Calculated properties

La8RuGa2 (C2/m) | r2SCAN meta-GGA | electric field gradient Vzz at Ru: 8.84 ×10²¹ V/m² | (Vxx − Vyy)/Vzz at the Ru site: 0.31 | magnitude of the Ru quadrupole coupling constant: 98.4 MHz | highest Ru NQR frequency: 29.0 MHz | electric field gradient Vzz at Ga: -3.72 ×10²¹ V/m² | (Vxx − Vyy)/Vzz at the Ga site: 0.58
CrNiPd2 (P4/mmm) | r2SCAN meta-GGA | average QTAIM atomic volume of Cr: 10.4 Å³ | average QTAIM atomic volume of Ni: 11.9 Å³ | average QTAIM atomic volume of Pd: 16.2 Å³
Fe2Si4O11 (P-1) | r²SCAN+U+rVV10 | computed E_gap: 2.79 eV
CrTiSnO6 (P4_2nm) | r²SCAN+U | number of electrons in occupied 3d states per Cr atom: 3.9 | DOS-weighted average of E − E_VBM over occupied Cr 3d states: -3.13 eV | number of electrons in occupied 3d states per Ti atom: 1.8 | DOS-weighted average of E − E_VBM over occupied Ti 3d states: -3.78 eV | number of electrons in occupied 5s states per Sn atom: 0.6 | DOS-weighted average of E − E_VBM over occupied Sn 5s states: -7.00 eV
Cs2AgF4 (Cmce) | r²SCAN shifted to the HSE06 gap | long-wavelength refractive index: 1.73 | optical permittivity ε_opt: 2.98 | refractive index at a wavelength of 589 nm: 1.87 | zero-frequency electronic birefringence Δn(0): 0.130 | birefringence (λ = 589 nm): 0.298 | lowest photon energy with direct absorption coefficient α_dir ≥ 1 μm⁻¹: 2.88 eV
ZrNb2W3 (P4/mmm) | PBEsol+SOC | computed E_gap: 0.00 eV
TlPbGeCl5 (C2/c) | r²SCAN+rVV10 | avg. Bader charge (Tl): 0.77 e | avg. Bader charge (Pb): 1.34 e | avg. Bader charge (Ge): 1.16 e | avg. Bader charge (Cl): -0.65 e
film of orthorhombic SrN6(001) on SnSe(010) (Cmcm) | r²SCAN+rVV10 | W_sep: 0.19 J/m2 | closest atomic contact across the interface: 3.30 Å | interfacial dipole energy: -0.17 eV
Pd7Cu4Ag (C2/m) | r2SCAN meta-GGA | bare Drude plasma energy: 4.22 eV | minimum unscreened ħω_p over polarizations: 3.82 eV | localized surface plasmon resonance quality factor −ε1/ε2 at 633 nm: 0.57 | total solar absorptance of an opaque surface: 33 % | visible light transmittance of a 10 nm film: 26 % | hyperbolic window width: 0.00 eV
Cs2Sn(IO3)6 (R-3) | r2SCAN meta-GGA | average QTAIM atomic volume of Cs: 32.9 Å³ | average QTAIM atomic volume of Sn: 9.8 Å³ | average QTAIM atomic volume of I: 17.4 Å³ | average QTAIM atomic volume of O: 16.2 Å³
Lu2ZrO5 (P1) | r2SCAN meta-GGA | cell volume per atom: 13.0 Å³/atom
NiGeAs (Pmn2_1) | r2SCAN meta-GGA | elastic constant C11: 156 GPa | elastic constant C12: 111 GPa | elastic constant C13: 46.1 GPa | elastic constant C22: 236 GPa | elastic constant C23: 68.2 GPa | elastic constant C33: 287 GPa
HgZn2Cl6 (C2/c) | r²SCAN+rVV10 | electric field gradient Vzz at Zn: -1.55 ×10²¹ V/m² | (Vxx − Vyy)/Vzz at the Zn site: 0.94 | magnitude of the Zn quadrupole coupling constant: 4.56 MHz | highest Zn NQR frequency: 1.22 MHz
LaYCrN4 (P2_1/m), p-type conduction | HSE06 + SOC | Seebeck coefficient (1e+18 cm⁻³ doping, 900 K): 723 μV/K | Seebeck coefficient (1e+19 cm⁻³ doping, 900 K): 524 μV/K | Seebeck coefficient (1e+20 cm⁻³ doping, 900 K): 326 μV/K | Seebeck coefficient (1e+21 cm⁻³ doping, 900 K): 132 μV/K
1T-ZrS2, based on the r²SCAN-rVV10 crystal structure | r²SCANh | computed minimum direct energy gap: 2.39 eV
RbCuInBr6 (P1) | r²SCAN+rVV10 shifted to the HSE06 gap | long-wavelength refractive index: 1.94 | optical permittivity ε_opt: 3.75 | refractive index at a wavelength of 589 nm: 2.33 | zero-frequency electronic birefringence Δn(0): 0.172 | birefringence (λ = 589 nm): 0.587 | lowest photon energy with direct absorption coefficient α_dir ≥ 1 μm⁻¹: 2.15 eV